Computed values

1. orthorhombic La₃Sn₂O in #62: r2SCAN net magnetic moment 0.00 μB/formula unit
2. orthorhombic FeGeF₄ in #31: r²SCAN+U net magnetic moment 0.00 μB/formula unit
3. rhombohedral In₇Ga(AsF₆)₈ in #148: r2SCAN magnetic moment 0.00 μB per formula unit
4. hexagonal Ti₂Ga in #194: optB86b-vdW total spin moment 0.00 μB per formula unit
5. GeSb4Se7 in P-3m1: HSE06+D3 net moment 0.00 μB/formula unit
6. monoclinic SmMg₃Tl₂ in #12: r2SCAN (remark: 4f moments left out) magnetic moment 0.00 μB/formula unit
7. tetragonal Ga₂AlSb₃ in #119: r²SCAN+rVV10 magnetic moment 0.00 μB/formula unit
8. CoBe2 in I4/mmm: PBE total spin moment 0.00 μB/formula unit
9. trigonal Ru₂WO₆ in #150: r²SCAN+U total spin moment per formula unit 2.00 μB
10. monoclinic CuMnF₄ in #9: r2SCAN M_tot 4.00 μB per formula unit
11. tetragonal Cu₂MgI₄ in #121: r²SCAN+rVV10 total magnetic moment 0.00 μB per formula unit
12. rhombohedral Ba₃IrO₆ in #167: r2SCAN magnetic moment 0.00 μB per formula unit
13. monoclinic Y₂HgO₄ in #12: r2SCAN magnetic moment 0.00 μB/formula unit
14. hexagonal Ti₅Sn₃O in #193: r²SCAN+rVV10 M_tot 0.00 μB per formula unit
15. hauerite (MnS2) in Pa-3: r²SCANh (remark: in its own antiferromagnetic order) magnetic moment 0.00 μB/formula unit
16. CdTe: r²SCAN+rVV10 total spin moment per formula unit 0.00 μB
17. cubic Ca₂Cu₃Mn₃Tc₈O₂₄ in #200: HSE06 (remark: the magnetic order is undecided) magnetic moment 6.0 μB/formula unit
18. tetragonal Ba₄CuO₅ in #87: PBEsol (remark: another spin order may be lower) total magnetic moment per formula unit 1.0 μB
19. rhombohedral BeNiCo₃O₈ in #160: r²SCAN+U net moment 0.00 μB/formula unit
20. H3PO2 in Cmc21: r²SCAN+rVV10 net magnetic moment 0.00 μB/formula unit
21. RbTl2CuBr5 in I4cm: r²SCAN+U+rVV10 net magnetic moment 0.00 μB per formula unit
22. Mo2Si4O7(PO4)4 in P-1: r²SCAN+U total magnetic moment per formula unit 0.00 μB
23. Th2FeNiSb2 in I-42d: r²SCAN+rVV10 magnetic moment per formula unit 0.00 μB
24. NiMnF4 in C2/c: r²SCAN+U net magnetic moment 3.0 μB/formula unit